Calculated properties

With r2SCAN, we obtain for Ti3Nb2Ge3 [P63/mcm] a unit cell volume of 268.0 Å³ and a number of formula units Z of 2.